DFT results

Lu2V2O7 (P-1, No. 2), double counting: following, bands: pbesol, kelvin: 600 by PBEsol+DMFT at 600 K => magnetic-ion contribution to the states at the poorer edge of the DMFT gap (0 if there is no gap or a wide band sets it) 11 %
Zr4MnCu (P4/mcc, No. 124) by r²SCAN+DMFT at 600 K with a fixed double counting => magnetic-ion contribution to the states at the poorer edge of the DMFT gap (0 if there is no gap or a wide band sets it) 0.00 %, average long-lived magnetic moment of the Mn atoms from DMFT 0.62 Bohr magnetons
ordered Zr0.75Ti0.25Fe2 (R3m, No. 160) by PBEsol+DMFT at 600 K with a fixed double counting => magnetic-ion contribution to the states at the poorer edge of the DMFT gap (0 if there is no gap or a wide band sets it) 0.00 %, average long-lived magnetic moment of the Fe atoms from DMFT 0.98 Bohr magnetons
Nb2Co3Ga (P6_3/mmc, No. 194) by PBEsol+DMFT at 600 K with a fixed double counting => magnetic-ion contribution to the states at the poorer edge of the DMFT gap (0 if there is no gap or a wide band sets it) 0.00 %
MnFe2N3 (Imm2), double counting: following, bands: r2scan, kelvin: 600 by r²SCAN+DMFT at 600 K => magnetic-ion contribution to the states at the poorer edge of the DMFT gap (0 if there is no gap or a wide band sets it) 0.00 %
Ti6PtIn (Fm-3m, No. 225), u: 3.8, double counting: fixed, bands: r2scan, kelvin: 600 by r²SCAN+DMFT at 600 K with U = 3.8 eV and a fixed double counting => magnetic-ion contribution to the states at the poorer edge of the DMFT gap (0 if there is no gap or a wide band sets it) 0.00 %
Ti4CuO2 (Cmcm, No. 63) by PBEsol+DMFT at 600 K with a fixed double counting => magnetic-ion contribution to the states at the poorer edge of the DMFT gap (0 if there is no gap or a wide band sets it) 0.00 %
LiScMg2Cr4Si4 (P4mm), double counting: fixed, bands: r2scan, kelvin: 600 by r²SCAN+DMFT at 600 K with a fixed double counting => magnetic-ion contribution to the states at the poorer edge of the DMFT gap (0 if there is no gap or a wide band sets it) 0.00 %